[r2SCAN] Cu5Au4 (space group P-1): plasma energy ħω_p = 7.55 eV, Fermi velocity vF (rms) = 10.6 ×10⁵ m/s, resistivity–mean free path product (ρλ) = 9.45 ×10⁻¹⁶ Ω m², plasma frequency along the direction where it is lowest = 7.09 eV, ħω_p (max) = 7.97 eV, ρλ product along the best axis = 8.56 ×10⁻¹⁶ Ω m²
[r2SCAN] BaGe3Pd5 (space group Cmcm, no. 63): plasma energy ħω_p = 3.15 eV, Fermi velocity vF (rms) = 4.23 ×10⁵ m/s, resistivity–mean free path product (ρλ) = 22.4 ×10⁻¹⁶ Ω m², plasma frequency along the direction where it is lowest = 2.71 eV, ħω_p (max) = 3.67 eV, ρλ product along the best axis = 17.9 ×10⁻¹⁶ Ω m²
[r2SCAN] Ni2TeY6 (space group Immm, no. 71): plasma energy ħω_p = 1.54 eV, Fermi velocity vF (rms) = 1.77 ×10⁵ m/s, resistivity–mean free path product (ρλ) = 39.5 ×10⁻¹⁶ Ω m², plasma frequency along the direction where it is lowest = 1.27 eV, ħω_p (max) = 1.68 eV, ρλ product along the best axis = 33.8 ×10⁻¹⁶ Ω m²
[r2SCAN] NiIr2Zn (space group Cm): plasma energy ħω_p = 4.41 eV, Fermi velocity vF (rms) = 3.98 ×10⁵ m/s, resistivity–mean free path product (ρλ) = 10.7 ×10⁻¹⁶ Ω m², plasma frequency along the direction where it is lowest = 3.25 eV, ħω_p (max) = 5.54 eV, ρλ product along the best axis = 7.28 ×10⁻¹⁶ Ω m²
[r2SCAN] SrCo4Si6 (space group I-42m): plasma energy ħω_p = 2.48 eV, Fermi velocity vF (rms) = 2.97 ×10⁵ m/s, resistivity–mean free path product (ρλ) = 26.4 ×10⁻¹⁶ Ω m², plasma frequency along the direction where it is lowest = 1.53 eV, ħω_p (max) = 2.84 eV, ρλ product along the best axis = 20.8 ×10⁻¹⁶ Ω m²
[r2SCAN] Ag2ZnGa3 (space group C2/m): plasma energy ħω_p = 7.73 eV, Fermi velocity vF (rms) = 11.6 ×10⁵ m/s, resistivity–mean free path product (ρλ) = 10.1 ×10⁻¹⁶ Ω m², plasma frequency along the direction where it is lowest = 6.52 eV, ħω_p (max) = 8.37 eV, ρλ product along the best axis = 8.70 ×10⁻¹⁶ Ω m²
[r2SCAN] Au2BiPd (space group P4/mmm, no. 123): plasma energy ħω_p = 6.15 eV, Fermi velocity vF (rms) = 9.00 ×10⁵ m/s, resistivity–mean free path product (ρλ) = 12.2 ×10⁻¹⁶ Ω m², plasma frequency along the direction where it is lowest = 5.65 eV, ħω_p (max) = 7.05 eV, ρλ product along the best axis = 9.46 ×10⁻¹⁶ Ω m²
[r2SCAN] Ag4CuPd (space group C2/m, no. 12): plasma energy ħω_p = 7.75 eV, Fermi velocity vF (rms) = 11.5 ×10⁵ m/s, resistivity–mean free path product (ρλ) = 9.56 ×10⁻¹⁶ Ω m², plasma frequency along the direction where it is lowest = 7.65 eV, ħω_p (max) = 7.85 eV, ρλ product along the best axis = 9.28 ×10⁻¹⁶ Ω m²
[r2SCAN] In4MgSr (space group Immm, no. 71): plasma energy ħω_p = 4.70 eV, Fermi velocity vF (rms) = 8.02 ×10⁵ m/s, resistivity–mean free path product (ρλ) = 18.8 ×10⁻¹⁶ Ω m², plasma frequency along the direction where it is lowest = 4.05 eV, ħω_p (max) = 5.06 eV, ρλ product along the best axis = 16.5 ×10⁻¹⁶ Ω m²
[r2SCAN] Co2GaLa6 (space group Immm, no. 71): plasma energy ħω_p = 1.91 eV, Fermi velocity vF (rms) = 2.04 ×10⁵ m/s, resistivity–mean free path product (ρλ) = 30.8 ×10⁻¹⁶ Ω m², plasma frequency along the direction where it is lowest = 1.68 eV, ħω_p (max) = 2.10 eV, ρλ product along the best axis = 26.4 ×10⁻¹⁶ Ω m²
[r2SCAN] AuCa4Mg (space group C2/c, no. 15): plasma energy ħω_p = 3.24 eV, Fermi velocity vF (rms) = 4.09 ×10⁵ m/s, resistivity–mean free path product (ρλ) = 20.4 ×10⁻¹⁶ Ω m², plasma frequency along the direction where it is lowest = 2.99 eV, ħω_p (max) = 3.55 eV, ρλ product along the best axis = 17.4 ×10⁻¹⁶ Ω m²
[r2SCAN] Cr4MgS8 (space group R3m, no. 160): plasma energy ħω_p = 0.62 eV, Fermi velocity vF (rms) = 1.31 ×10⁵ m/s, resistivity–mean free path product (ρλ) = 205 ×10⁻¹⁶ Ω m², plasma frequency along the direction where it is lowest = 0.61 eV, ħω_p (max) = 0.63 eV, ρλ product along the best axis = 191 ×10⁻¹⁶ Ω m²